vdW-DF-C09 run on Tl2HfCl4I2 [C2/m] finished: cell volume V (Z = 2) = 545.4 Å³
DFT-PBE run on B2 FeCo [Pm-3m] finished: cell volume V (2 atoms) = 22.97 Å³, volume per atom = 11.49 Å³
hybrid DFT (HSE06) run on orthorhombic BeZn3SeTe3 [Amm2] finished: cell volume V = 411.9 Å³, number of formula units Z = 2
DFT (r2SCAN) run on orthorhombic SrLuCuSe3 [Cmcm] finished: cell volume V (24 atoms) = 570.3 Å³
MACE-MPA-0 (machine-learned potential) run on MoGaO4 [I41/a] finished: cell volume V (24 atoms) = 246.6 Å³
r2SCAN+rVV10 run on NiMnSe2 [Pmma] finished: cell volume V (8 atoms) = 141.4 Å³, volume per atom = 17.68 Å³
MS1 run on HfTa2C3 [P-3m1] finished: cell volume V (Z = 2) = 161.4 Å³
DFT (r2SCAN) run on tetragonal LiCuAu2 [P4/mmm] finished: cell volume V (Z = 1) = 58.04 Å³
DFT-PBE run on triclinic dimagnesium diborate finished: cell volume V (Z = 2) = 177.1 Å³
r2SCAN+rVV10+SOC run on triclinic CaHgAs [P-1] finished: cell volume V = 150.3 Å³, number of formula units Z = 2
DFT (LDA) run on orthorhombic dititanium monoxide [Cmcm] finished: cell volume V = 136.9 Å³, number of atoms in the cell = 12, volume per atom = 11.41 Å³
DFT-PBEsol run on cubic Hf2VW [Fm-3m] finished: cell volume V (Z = 4) = 285.7 Å³, volume per atom = 17.86 Å³
DFT (r2SCAN) run on orthorhombic YGe2 [Cmmm] finished: cell volume V (24 atoms) = 512.4 Å³
HSE06+D3 run on monoclinic Cu2HgSnTe2Se2 [C2] finished: cell volume V (16 atoms) = 418.7 Å³
r2SCAN+rVV10 run on MnSbS2Br [C2/m] finished: cell volume V = 456.4 Å³, number of formula units Z = 4
Stillinger-Weber (force field) run on HgZnSe2 [Pmn21] finished: cell volume V = 202.4 Å³, number of atoms in the cell = 8
r2SCAN+rVV10 run on orthorhombic ZrTiPbO2 [Cmcm] finished: cell volume V (20 atoms) = 312.2 Å³
r2SCAN+U run on CuIn3V4O16 [P2/m] finished: cell volume V = 311.8 Å³, number of atoms in the cell = 24
hybrid DFT (HSE06) run on trigonal Cd6Se3Te2S [P31m] finished: cell volume V = 364.2 Å³, number of formula units Z = 1, volume per atom = 30.35 Å³
DFT (r2SCAN) run on MgPdCu3Bi [R3m] finished: cell volume V (hexagonal axes, Z = 3) = 284.6 Å³, volume per atom = 15.81 Å³
r2SCAN+rVV10 run on rhombohedral GeSb2S4 [R-3m] finished: cell volume V (hexagonal axes, 21 atoms) = 472.3 Å³, volume per atom = 22.49 Å³
DFT-PBEsol run on tetragonal Mg2VRh5B2 [P4/mbm] finished: cell volume V (Z = 2) = 250.6 Å³
DFT (r2SCAN) run on orthorhombic Ac2Si2O7 [Pnma] finished: cell volume V (44 atoms) = 669.2 Å³, volume per atom = 15.21 Å³
hybrid DFT (HSE06) run on CdZn2STe2 [Imm2] finished: cell volume V (12 atoms) = 332.4 Å³